First-principles data

[r2SCAN+U] Na3UI2Br6 (C2/m): energy above hull = 79 meV/atom, density = 4.04 g/cm³